Computed values

| Crystal | Symmetry | Case | Theory | Remark | Result |
|---|---|---|---|---|---|
| Ba₃N₈O₆P₆ | P3̄ | temp. 600 K | r2SCAN | - | κ_ph 2.5 W/mK; lattice thermal conductivity without isotope scattering 2.5 W/mK; phonon thermal conductivity κ_ph in grains of size 100 nm 2.1 W/mK; lattice thermal diffusivity 0.92 mm²/s; volumetric heat capacity at constant volume 2.67 MJ/(m³ K); heat-capacity-weighted mean anharmonic linewidth relative to frequency (%) 2.3 |
| Al₂Cr₃CuSe₈ | R3m | temp. 300 K | r2SCAN | - | κ_ph ∥ a 8.7 W/mK; b-direction phonon thermal conductivity k_ph 8.7 W/mK; κ_lat (c axis) 8.5 W/mK |
| BaCu4TiO(PO4)4 | P4212 | at 300 K | r2SCAN | - | κ_ph ∥ a 3.0 W/mK; b-direction phonon thermal conductivity k_ph 3.0 W/mK; κ_lat (c axis) 2.0 W/mK |
| ordered Ge₀.₅Si₀.₅O₂ | P3₁21 | temp. 300 K | r2SCAN | - | κ_ph 5.9 W/mK; lattice thermal conductivity without isotope scattering 6.0 W/mK; phonon thermal conductivity κ_ph in grains of size 100 nm 3.9 W/mK; lattice thermal diffusivity 2.9 mm²/s; volumetric heat capacity at constant volume 2.05 MJ/(m³ K); heat-capacity-weighted mean anharmonic linewidth relative to frequency (%) 1.7 |
| Y2Te4O11 | C2/c | at 300 K | r2SCAN | - | κ_ph ∥ a 3.2 W/mK; b-direction phonon thermal conductivity k_ph 2.7 W/mK; κ_lat (c axis) 2.4 W/mK |
| In4GeS3 | I4/mmm | at 300 K | r2SCAN | metallic, and in good metals electrons carry most of the heat; the lattice part leaves out scattering by electrons, so may be too high | κ_ph 1.8 W/mK; lattice thermal conductivity without isotope scattering 1.8 W/mK; phonon thermal conductivity κ_ph in grains of size 100 nm 1.4 W/mK; lattice thermal diffusivity 0.98 mm²/s; volumetric heat capacity at constant volume 1.81 MJ/(m³ K); heat-capacity-weighted mean anharmonic linewidth relative to frequency (%) 6.9 |
| AgCrS₄Sn | Imma | temp. 300 K | r2SCAN | - | κ_ph ∥ a 3.9 W/mK; b-direction phonon thermal conductivity k_ph 4.2 W/mK; κ_lat (c axis) 3.6 W/mK |
| CrEr₃S₆ | Pnnm | temp. 300 K | r2SCAN | - | κ_ph ∥ a 1.3 W/mK; b-direction phonon thermal conductivity k_ph 1.7 W/mK; κ_lat (c axis) 4.9 W/mK |
| Ca₃GeN₃ | R3̄ | temp. 300 K | r2SCAN | - | κ_ph ∥ a 7.1 W/mK; b-direction phonon thermal conductivity k_ph 7.1 W/mK; κ_lat (c axis) 6.4 W/mK |
| In₃S₈TiY₃ | R3̄m | temp. 300 K | r²SCAN+rVV10 | - | κ_ph 0.75 W/mK; lattice thermal conductivity without isotope scattering 0.75 W/mK; phonon thermal conductivity κ_ph in grains of size 100 nm 0.73 W/mK; lattice thermal diffusivity 0.48 mm²/s; volumetric heat capacity at constant volume 1.54 MJ/(m³ K); heat-capacity-weighted mean anharmonic linewidth relative to frequency (%) 7.7 |
| BaO₁₀Sc₂Si₃ | P2₁/m | temp. 600 K | r2SCAN | - | κ_ph 2.5 W/mK; lattice thermal conductivity without isotope scattering 2.5 W/mK; phonon thermal conductivity κ_ph in grains of size 100 nm 2.1 W/mK; lattice thermal diffusivity 0.84 mm²/s; volumetric heat capacity at constant volume 2.93 MJ/(m³ K); heat-capacity-weighted mean anharmonic linewidth relative to frequency (%) 3.4 |
| Ba3Pt2ZrO9 | P63/mmc | at 300 K | r2SCAN | - | κ_ph ∥ a 3.4 W/mK; b-direction phonon thermal conductivity k_ph 3.4 W/mK; κ_lat (c axis) 3.5 W/mK |